Simulation summary

Within DFT (r2SCAN), AlAu<sub>2</sub> [#58] is found to have a hull distance of 9 meV per atom, a cohesive energy of 3.79 eV/atom, a total density of states (TDOS) at E<sub>F</sub> of 0.24 per eV per atom, a band value of the electronic specific heat coefficient of 1.74 mJ/(mol K²), a density of 14.19 g/cc and a heat of formation with spin-orbit effects included of -0.335 eV/atom. In the lab, AlAu2 (phase not stated) shows a formation enthalpy of -25 kcal/mol (298 K). A (010) film of V2FePt3 (about 11 Å thick ({110} on the underlying tetragonal axes), with Ni for the outermost Pt) was studied in PBEsol+DMFT, where its electronic specific heat coefficient equals 35.658 mJ/(mol K²).